Calculated properties

compound	symmetry	case	method	remark	result
tetragonal Sc₂InYN₄	P4mm, tetragonal	-	DFT (PBEsol)	-	hole conductivity effective mass (directional harmonic mean) 0.380 mₑ; G_VRH 120.0 GPa; VRH-averaged elastic modulus E 295.3 GPa; elastic stiffness coefficient c11 366.2 GPa; elastic stiffness coefficient c12 79.88 GPa
tetragonal Cs₂BaMgI₂Br₄	I4/mmm, tetragonal	-	DFT (PBEsol)	-	hole conductivity effective mass (directional harmonic mean) 1.313 mₑ
tetragonal ZrSnO₄	I4₁md, tetragonal	-	DFT (r2SCAN)	-	hole conductivity effective mass (directional harmonic mean) 1.771 mₑ; mixing energy relative to SnO₂ and ZrO₂ in the P42/mnm structure 34.59 meV/atom
C3H7PO2	P-1	at 3 GPa	rVV10	-	hole conductivity effective mass (directional harmonic mean) 1.780 mₑ
RbKCu4Cl4I2	Pm	+1.5% biaxial strain in the (100) plane	DFT (r2SCAN)	doubtful	hole conductivity effective mass (directional harmonic mean) 3.204 mₑ
orthorhombic BeZn₂S₃	Imm2, orthorhombic	-	DFT (r2SCAN)	-	hole conductivity effective mass (directional harmonic mean) 0.481 mₑ
pyrochlore indium disilicate	-	under 10 GPa pressure	DFT (PBEsol)	-	hole conductivity effective mass (directional harmonic mean) 1.552 mₑ
orthorhombic MgSnPSb	I2₁2₁2₁, orthorhombic	-	DFT (PBEsol)	-	hole conductivity effective mass (directional harmonic mean) 0.144 mₑ; G_VRH 19.80 GPa; VRH-averaged elastic modulus E 52.02 GPa; ν_H 0.314; polycrystalline P-wave velocity 4.155 km s⁻¹
orthorhombic Ca₂PdO₄	Cmmm, orthorhombic	-	DFT (PBEsol)	doubtful	hole conductivity effective mass (directional harmonic mean) 1.834 mₑ
monoclinic Cd₆SSeTe₄	Cm, monoclinic	-	vdW-DF2	-	hole conductivity effective mass (directional harmonic mean) 0.285 mₑ; G_VRH 7.86 GPa; VRH-averaged elastic modulus E 20.79 GPa; ν_H 0.323; polycrystalline P-wave velocity 2.490 km s⁻¹
rhombohedral Mg₇Se₅Te₂	R3m, rhombohedral	under uniaxial strain of -1% in the [112̄0] direction	DFT (r2SCAN)	-	hole conductivity effective mass (directional harmonic mean) 0.553 mₑ; E(ε) − E(0) 0.432 meV/atom; uniaxial stress (tension positive) -0.484 GPa
monoclinic ordered Sn₂HgSe₀.₅STe₁.₅	Pm, monoclinic	-	DFT (r2SCAN)	doubtful	hole conductivity effective mass (directional harmonic mean) 0.345 mₑ
orthorhombic PbSnSSe	Pmm2, orthorhombic	-	TASK	doubtful	hole conductivity effective mass (directional harmonic mean) 0.402 mₑ
Sn6H16O4P2	P-1	-	DFT (r2SCAN)	-	hole conductivity effective mass (directional harmonic mean) 1.365 mₑ
monoclinic C₅H₄Br₂OS₂	C2/c, monoclinic	-	rVV10	-	hole conductivity effective mass (directional harmonic mean) 0.997 mₑ
tetragonal ordered BiSb₂O₄Br₀.₅Cl₀.₅	I4/mmm, tetragonal	with the lattice vectors of In₂Sb₄O₈BrCl	AM05	-	hole conductivity effective mass (directional harmonic mean) 0.588 mₑ
Ne	Im-3m	+2% biaxial strain in the (001) plane	rVV10	doubtful: two programs disagree under rVV10	hole conductivity effective mass (directional harmonic mean) 4.855 mₑ
rhombohedral LiSbTe₂	R3̄m, rhombohedral	-	DFT (PBEsol)	-	hole conductivity effective mass (directional harmonic mean) 0.550 mₑ
Rb2SrCaAsP	Pm	2 + 2 superlattice	hybrid DFT (HSE06)	-	hole conductivity effective mass (directional harmonic mean) 1.093 mₑ
rhombohedral CsYIn₂I₆	R3, rhombohedral	-	DFT (PBEsol)	-	hole conductivity effective mass (directional harmonic mean) 0.594 mₑ; G_VRH 1.71 GPa; VRH-averaged elastic modulus E 4.87 GPa; elastic stiffness coefficient c11 13.85 GPa; elastic stiffness coefficient c12 12.61 GPa; elastic stiffness coefficient c13 9.34 GPa
monoclinic InGa₂P₂Sb	Cm, monoclinic	-	DFT (r2SCAN)	-	hole conductivity effective mass (directional harmonic mean) 0.145 mₑ; mixing energy relative to Ga₃P₂Sb and In₃P₂Sb in the Cm structure 20.08 meV/atom
monoclinic Mg₂MnCl₆	C2/m, monoclinic	-	rVV10	doubtful	hole conductivity effective mass (directional harmonic mean) 1.553 mₑ
wolframite-type MgWO4	P2/c	-1.5% uniaxial strain along [010], other dimensions held	DFT (r2SCAN)	doubtful	hole conductivity effective mass (directional harmonic mean) 3.997 mₑ
tetragonal BaPbCa₂SbBiS	I4mm, tetragonal	-	DFT-LDA	-	hole conductivity effective mass (directional harmonic mean) 0.249 mₑ
monoclinic C₄H₁₀	P2₁/c, monoclinic	-	r²SCAN+D3(BJ)	doubtful	hole conductivity effective mass (directional harmonic mean) 3.332 mₑ
monoclinic Ac₂YTl₃Te₆	C2/m, monoclinic	-	rVV10	-	hole conductivity effective mass (directional harmonic mean) 0.253 mₑ
MgBeCd4Se2Te4	C2	-	DFT (r2SCAN)	-	hole conductivity effective mass (directional harmonic mean) 0.292 mₑ; G_VRH 17.07 GPa; VRH-averaged elastic modulus E 45.55 GPa; highest zone-center phonon frequency of the computed cell 406.8 cm^-1; mixing energy relative to BeCd₂SeTe₂ and MgCd₂SeTe₂ in the Imm2 structure -9.937 meV/atom; ν_H 0.334
dolomite-type SrMgC₂O₆	-	-	mBEEF	doubtful	hole conductivity effective mass (directional harmonic mean) 4.191 mₑ
rhombohedral magnesium scandium sulfide	R3̄m, rhombohedral	with the lattice vectors of MgAl₂S₄	rev-vdW-DF2	-	hole conductivity effective mass (directional harmonic mean) 1.043 mₑ
Li2ZnPbO4	I-42m	-	DFT (r2SCAN)	-	hole conductivity effective mass (directional harmonic mean) 1.017 mₑ
tetragonal Be₂CuGaTe₄	I4̄2m, tetragonal	-	DFT (PBEsol)	-	hole conductivity effective mass (directional harmonic mean) 0.232 mₑ; G_VRH 32.34 GPa; VRH-averaged elastic modulus E 81.92 GPa; elastic stiffness coefficient c11 87.89 GPa; elastic stiffness coefficient c12 43.50 GPa
orthorhombic bismuth tungstate	Aea2, orthorhombic	-	hybrid DFT (HSE06)	doubtful	hole conductivity effective mass (directional harmonic mean) 6.159 mₑ